Simulation summary

hexagonal vanadium diboride (VB2), under +4.5% shear between [0001] and [11̄00] / PBEsol+DMFT / linear specific heat coefficient γ 3.582 mJ/(mol K²); vs experiment: unstrained VB2 (P6/mmm): Sommerfeld coefficient 4.83 mJ/(mol K²)
W₃Mo₄ (space group Fmm2, orthorhombic), ε_[001] = -0.8%, uniaxial / PBEsol+DMFT / linear specific heat coefficient γ 9.611 mJ/(mol K²)
Sc3RhGa3Si2 (space group P-62m) / PBEsol+DMFT / linear specific heat coefficient γ 6.570 mJ/(mol K²)
Ru5Ir2Si2Ge2 (space group P3m1) / PBEsol+DMFT / linear specific heat coefficient γ 43.59 mJ/(mol K²)